Formula	Symmetry	Theory	Result
Ba2 Ca1 Cl6	P-62m, no. 189	r²SCAN+D3(BJ)	unit cell volume 236.7 Å³; number of formula units Z 1; volume per atom 26.30 Å³
Pt2 Si1	Pnma, no. 62	WC	unit cell volume 174.9 Å³; number of atoms in the cell 12
Ba3Cu4Si2	P-62m	r2SCAN	unit cell volume (9 atoms) 226.5 Å³
O6 P1 Pb1 Sb1	P312, no. 149	PBE	unit cell volume 120.3 Å³; number of formula units Z 1
Cl2 O7 Ta2 Y2	C2/m, no. 12	r2SCAN	unit cell volume (Z = 2) 366.1 Å³
O7 Ru1 Ta2	Pnma, no. 62	r²SCAN+rVV10	cell volume (Z = 4) 459.6 Å³; volume per atom 11.49 Å³
hexagonal close-packed Zn	-	PBE	cell volume V (2 atoms) 30.28 Å³
Ga1 Ir4 Sn1 U4	P4/m, no. 83	PBEsol	volume of the conventional unit cell 196.0 Å³; number of formula units Z 1